Calculated properties

Li2CeP2 (P-3m1) by r2SCAN meta-GGA -> isochoric heat capacity (50 K) 17.0 J/(mol K), isochoric heat capacity (100 K) 53.0 J/(mol K), isochoric heat capacity (200 K) 95.5 J/(mol K), isochoric heat capacity (298 K) 110.0 J/(mol K), isochoric heat capacity (600 K) 121.0 J/(mol K), isochoric heat capacity (1000 K) 123.5 J/(mol K)
β-W-type InNb3, at 6 GPa by PBEsol+DMFT -> electronic heat capacity coefficient γ 20.224 mJ/(mol K²)
Y12Fe5C15 (P-62m) by r2SCAN meta-GGA -> energy above hull 0.0 meV/atom, cohesive energy 6.25 eV/atom, states at Fermi level 0.27 per eV per atom, unenhanced Sommerfeld coefficient 20.5 mJ/(mol K²), density 5.29 g/cm³
ClFeO3Sr2 (P4/nmm) by r2SCAN+U -> vibrational entropy (50 K) 12.6 J/(mol K), vibrational entropy (100 K) 50.4 J/(mol K), vibrational entropy (200 K) 123.9 J/(mol K), vibrational entropy (298 K) 179.9 J/(mol K), vibrational entropy (600 K) 291.9 J/(mol K), vibrational entropy (1000 K) 378.7 J/(mol K)
MnPSe3 (R-3) by r2SCAN+rVV10 -> isochoric heat capacity (50 K) 42.0 J/(mol K), isochoric heat capacity (100 K) 78.5 J/(mol K), isochoric heat capacity (200 K) 104.5 J/(mol K), isochoric heat capacity (298 K) 114.0 J/(mol K), isochoric heat capacity (600 K) 121.5 J/(mol K), isochoric heat capacity (1000 K) 123.5 J/(mol K)
ClO4Y3 (Cmcm) by r2SCAN meta-GGA -> isochoric heat capacity (50 K) 32.8 J/(mol K), isochoric heat capacity (100 K) 78.4 J/(mol K), isochoric heat capacity (200 K) 136.0 J/(mol K), isochoric heat capacity (298 K) 164.0 J/(mol K), isochoric heat capacity (600 K) 188.8 J/(mol K), isochoric heat capacity (1000 K) 195.2 J/(mol K)
Al2Si2Sr (P-3m1) by r2SCAN meta-GGA -> energy above hull 0.0 meV/atom, cohesive energy 4.02 eV/atom, states at Fermi level 0.08 per eV per atom, unenhanced Sommerfeld coefficient 0.95 mJ/(mol K²), density 2.90 g/cm³
Mg6FeO8 (Fm-3m) by r2SCAN+U -> vibrational entropy (50 K) 3 J/(mol K), vibrational entropy (100 K) 22 J/(mol K), vibrational entropy (200 K) 108 J/(mol K), vibrational entropy (298 K) 202 J/(mol K), vibrational entropy (600 K) 422 J/(mol K), vibrational entropy (1000 K) 602 J/(mol K)
AlGa2Zn6 (C2/m) by r2SCAN meta-GGA -> energy above hull 73 meV/atom, cohesive energy 1.94 eV/atom, states at Fermi level 0.25 per eV per atom, unenhanced Sommerfeld coefficient 5.40 mJ/(mol K²), density 6.30 g/cm³
Al4Co5RuTiW (Pmmm) by PBEsol+DMFT -> electronic heat capacity coefficient γ 44.86 mJ/(mol K²)
LaPd2SbP (P4/nmm) by r2SCAN meta-GGA -> energy above hull 5 meV/atom, cohesive energy 4.65 eV/atom, states at Fermi level 0.30 per eV per atom, unenhanced Sommerfeld coefficient 3.50 mJ/(mol K²), density 8.16 g/cm³, formation energy with spin-orbit coupling -1.034 eV/atom
BaZnGa3 (I-4m2) by r2SCAN meta-GGA -> energy above hull 5 meV/atom, cohesive energy 2.86 eV/atom, states at Fermi level 0.33 per eV per atom, unenhanced Sommerfeld coefficient 3.85 mJ/(mol K²), density 6.21 g/cm³
Ca5NbN5 (Pbcm) by r2SCAN, harmonic -> ratio of the lowest phonon gap's upper edge to its lower (1 if there is no gap) by r2SCAN 1.22, zero-point energy by r2SCAN 58.5 meV per atom, vibrational entropy at 298 K by r2SCAN 231 J/(mol K)
DyIrSi (Pnma) by r2SCAN meta-GGA -> isochoric heat capacity (50 K) 24.6 J/(mol K), isochoric heat capacity (100 K) 46.5 J/(mol K), isochoric heat capacity (200 K) 63.9 J/(mol K), isochoric heat capacity (298 K) 69.3 J/(mol K), isochoric heat capacity (600 K) 73.5 J/(mol K), isochoric heat capacity (1000 K) 74.4 J/(mol K)
Fe4Pt5 (I4/mmm) by r2SCAN meta-GGA -> energy above hull 82 meV/atom, cohesive energy 5.48 eV/atom, states at Fermi level 0.77 per eV per atom, unenhanced Sommerfeld coefficient 16.38 mJ/(mol K²), density 15.57 g/cm³, formation energy with spin-orbit coupling -0.234 eV/atom
Ba2CaO6Pt (Fm-3m) by r2SCAN meta-GGA -> energy above hull 0.0 meV/atom, cohesive energy 5.07 eV/atom, states at Fermi level 0.31 per eV per atom, unenhanced Sommerfeld coefficient 7.2 mJ/(mol K²), density 6.86 g/cm³, formation energy with spin-orbit coupling -2.203 eV/atom